First-principles data

HSE gives Sc2SiTe in R-3m, #166 a free path beyond which half of the heat is carried at 300 K by the Boltzmann equation in HSE06 of 30.7 nm and a share of the heat-carrying phonons' scattering that is by four-phonon collisions at 300 K by the Boltzmann equation in HSE06 of 6.8 %.